DFT results

Within DFT-r2SCAN, barium aluminum germanide (Ba3Al2Ge3) [Cmcm] is found to have a Ge 4p orbital occupancy per atom of 3.6 and an occupied Ge 4p band center relative to the Fermi level of -2.13 eV.
Within DFT-r2SCAN, intermetallic V12IrSn3 [Pmmm] is found to have a Sn 5p orbital occupancy per atom of 3.2 and an occupied Sn 5p band center relative to the Fermi level of -3.52 eV.
intermetallic SrZnSn [P63/mmc] was studied in DFT-r2SCAN, where its Zn 3d orbital occupancy per atom equals 10, its occupied Zn 3d band center relative to the Fermi level equals -7.83 eV, its Sn 5s orbital occupancy per atom equals 1.7, its occupied Sn 5s band center relative to the Fermi level equals -7.66 eV, its Sn 5p orbital occupancy per atom equals 4.3 and its occupied Sn 5p band center relative to the Fermi level equals -2.17 eV.
Within r2SCAN+rVV10, InNaGeSe4 [I-4] is found to have an In 5s orbital occupancy per atom of 1.0, a centre of gravity of the occupied In 5s states with respect to the top of the valence band of -5.47 eV, an In 5p orbital occupancy per atom of 1.6, a Ge 4s orbital occupancy per atom of 1.3, a centre of gravity of the occupied Ge 4s states with respect to the top of the valence band of -9.03 eV and a Ge 4p orbital occupancy per atom of 2.3.
Within DFT-r2SCAN, scandium zinc silicide (ScZnSi) [Pnma] is found to have a Sc 3d orbital occupancy per atom of 2.1, an occupied Sc 3d band center relative to the Fermi level of -2.08 eV, a Zn 3d orbital occupancy per atom of 9.9, an occupied Zn 3d band center relative to the Fermi level of -8.02 eV, a Si 3p orbital occupancy per atom of 3.7 and an occupied Si 3p band center relative to the Fermi level of -3.35 eV.
Mg3Nb6O11 [P-3m1] was studied in DFT-r2SCAN, where its Nb 4d orbital occupancy per atom equals 3.3, its centre of gravity of the occupied Nb 4d states with respect to the top of the valence band equals -3.25 eV, its O 2p orbital occupancy per atom equals 5.1 and its centre of gravity of the occupied O 2p states with respect to the top of the valence band equals -5.34 eV.
GdTcRhSi2 [I-4m2] was studied in DFT-r2SCAN, where its Gd 5d orbital occupancy per atom equals 2.0, its occupied Gd 5d band center relative to the Fermi level equals -2.86 eV, its Gd 4f orbital occupancy per atom equals 7.1, its occupied Gd 4f band center relative to the Fermi level equals -5.26 eV, its Tc 4d orbital occupancy per atom equals 6.4 and its occupied Tc 4d band center relative to the Fermi level equals -2.15 eV.
intermetallic Ta3Nb4V [P4/mmm] was studied in DFT-r2SCAN, where its Ta 5d orbital occupancy per atom equals 4.0, its occupied Ta 5d band center relative to the Fermi level equals -1.67 eV, its Nb 4d orbital occupancy per atom equals 4.3, its occupied Nb 4d band center relative to the Fermi level equals -1.77 eV, its V 3d orbital occupancy per atom equals 3.8 and its occupied V 3d band center relative to the Fermi level equals -1.54 eV.
intermetallic In7Ga5 [Pmm2] was studied in DFT-r2SCAN, where its In 5s orbital occupancy per atom equals 1.2, its occupied In 5s band center relative to the Fermi level equals -4.55 eV, its In 5p orbital occupancy per atom equals 1.7, its occupied In 5p band center relative to the Fermi level equals -3.95 eV, its Ga 4s orbital occupancy per atom equals 1.3 and its occupied Ga 4s band center relative to the Fermi level equals -5.09 eV.
intermetallic Ti2RhAl3 [P63/mmc] was studied in DFT-r2SCAN, where its Ti 3d orbital occupancy per atom equals 2.8, its occupied Ti 3d band center relative to the Fermi level equals -1.41 eV, its Rh 4d orbital occupancy per atom equals 8.5, its occupied Rh 4d band center relative to the Fermi level equals -2.98 eV, its Al 3p orbital occupancy per atom equals 2.4 and its occupied Al 3p band center relative to the Fermi level equals -3.39 eV.
Within DFT-r2SCAN, Sr2ZnS3 [Pnma] is found to have a Zn 3d orbital occupancy per atom of 10, a centre of gravity of the occupied Zn 3d states with respect to the top of the valence band of -6.09 eV, a S 3p orbital occupancy per atom of 5.4 and a centre of gravity of the occupied S 3p states with respect to the top of the valence band of -1.63 eV.
Within DFT-r2SCAN, potassium rhodium silver hydride (K2RhAgH6) [P-3m1] is found to have a H 1s orbital occupancy per atom of 1.3 and a centre of gravity of the occupied H 1s states with respect to the top of the valence band of -2.85 eV.